According to r2SCAN, rhombohedral Pd12CoFe6 (R-3) has a bare plasma frequency ω_pl of 5.11 eV, an RMS Fermi velocity of 4.77 ×10⁵ m/s, a ρ_0 × λ of 13.5 ×10⁻¹⁶ Ω m², a plasma frequency along the direction where it is lowest of 5.03 eV, a maximum Drude plasma frequency of 5.28 eV and a resistivity–mean free path product along the best axis of 12.6 ×10⁻¹⁶ Ω m². According to r2SCAN, orthorhombic RuMnY (Imma) has a bare plasma frequency ω_pl of 3.59 eV, an RMS Fermi velocity of 3.55 ×10⁵ m/s, a ρ_0 × λ of 14.8 ×10⁻¹⁶ Ω m², a plasma frequency along the direction where it is lowest of 2.84 eV, a maximum Drude plasma frequency of 4.42 eV and a resistivity–mean free path product along the best axis of 10.1 ×10⁻¹⁶ Ω m². At the r2SCAN level, BaSrAuGe3 (Fmmm) shows a bare plasma frequency ω_pl of 1.62 eV, an RMS Fermi velocity of 3.79 ×10⁵ m/s, a ρ_0 × λ of 82.6 ×10⁻¹⁶ Ω m², a plasma frequency along the direction where it is lowest of 1.11 eV, a maximum Drude plasma frequency of 2.13 eV and a resistivity–mean free path product along the best axis of 48.8 ×10⁻¹⁶ Ω m². According to r2SCAN, cubic Al10Nb (Fd-3m) has a bare plasma frequency ω_pl of 2.24 eV, an RMS Fermi velocity of 2.77 ×10⁵ m/s and a ρ_0 × λ of 31.4 ×10⁻¹⁶ Ω m². According to r2SCAN, orthorhombic ordered FeGa0.25Al0.75 (Pmmm) has a bare plasma frequency ω_pl of 2.09 eV, an RMS Fermi velocity of 3.11 ×10⁵ m/s, a ρ_0 × λ of 39.0 ×10⁻¹⁶ Ω m², a plasma frequency along the direction where it is lowest of 1.98 eV, a maximum Drude plasma frequency of 2.19 eV and a resistivity–mean free path product along the best axis of 35.6 ×10⁻¹⁶ Ω m². According to r2SCAN, YScIr2 (Cmmm) has a bare plasma frequency ω_pl of 4.84 eV, an RMS Fermi velocity of 7.35 ×10⁵ m/s, a ρ_0 × λ of 16.8 ×10⁻¹⁶ Ω m², a plasma frequency along the direction where it is lowest of 4.27 eV, a maximum Drude plasma frequency of 5.77 eV and a resistivity–mean free path product along the best axis of 10.5 ×10⁻¹⁶ Ω m². At the r2SCAN level, Au8GaGe2 (P2/m) shows a bare plasma frequency ω_pl of 5.94 eV, an RMS Fermi velocity of 8.97 ×10⁵ m/s, a ρ_0 × λ of 13.2 ×10⁻¹⁶ Ω m², a plasma frequency along the direction where it is lowest of 5.65 eV, a maximum Drude plasma frequency of 6.10 eV and a resistivity–mean free path product along the best axis of 12.5 ×10⁻¹⁶ Ω m². At the r2SCAN level, rhombohedral Ga6RuNiBa2 (R-3m) shows a bare plasma frequency ω_pl of 2.03 eV, an RMS Fermi velocity of 3.55 ×10⁵ m/s, a ρ_0 × λ of 44.0 ×10⁻¹⁶ Ω m², a plasma frequency along the direction where it is lowest of 1.72 eV, a maximum Drude plasma frequency of 2.17 eV and a resistivity–mean free path product along the best axis of 37.9 ×10⁻¹⁶ Ω m². At the r2SCAN+rVV10 level, orthorhombic Sn3Se3S (Cmcm) shows a bare plasma frequency ω_pl of 3.35 eV, an RMS Fermi velocity of 5.25 ×10⁵ m/s, a ρ_0 × λ of 25.1 ×10⁻¹⁶ Ω m², a plasma frequency along the direction where it is lowest of 2.79 eV, a maximum Drude plasma frequency of 4.21 eV and a resistivity–mean free path product along the best axis of 17.1 ×10⁻¹⁶ Ω m². At the r2SCAN level, Sc3OsZn2 (Cmmm) shows a bare plasma frequency ω_pl of 3.36 eV, an RMS Fermi velocity of 4.37 ×10⁵ m/s, a ρ_0 × λ of 20.6 ×10⁻¹⁶ Ω m², a plasma frequency along the direction where it is lowest of 2.53 eV, a maximum Drude plasma frequency of 4.00 eV and a resistivity–mean free path product along the best axis of 16.1 ×10⁻¹⁶ Ω m². At the r2SCAN level, tetragonal AgRh5Mg2B2 (P4/mbm) shows a bare plasma frequency ω_pl of 4.54 eV, an RMS Fermi velocity of 5.19 ×10⁵ m/s, a ρ_0 × λ of 13.4 ×10⁻¹⁶ Ω m², a plasma frequency along the direction where it is lowest of 2.46 eV, a maximum Drude plasma frequency of 7.06 eV and a resistivity–mean free path product along the best axis of 5.89 ×10⁻¹⁶ Ω m². According to r2SCAN, tetragonal Pt7Zr (I4/mmm) has a bare plasma frequency ω_pl of 4.07 eV, an RMS Fermi velocity of 3.20 ×10⁵ m/s, a ρ_0 × λ of 12.1 ×10⁻¹⁶ Ω m², a plasma frequency along the direction where it is lowest of 2.82 eV, a maximum Drude plasma frequency of 4.57 eV and a resistivity–mean free path product along the best axis of 10.1 ×10⁻¹⁶ Ω m².